Simulation summary

| Compound | Space group | Functional | Cell volume [Å³] | Number of atoms in the cell |
|---|---|---|---|---|
| monoclinic MgSnAsP | Cc | r²SCAN | 420.6 | 16 |